Calculated properties

At the DFT-r2SCAN level, Dy2Ga2As in P63/mmc shows a volume per atom of 22.1 Å³/atom.

According to r²SCAN+rVV10, NbReO6 in R3, #146 has a magnetization M of 0.00 μB/atom.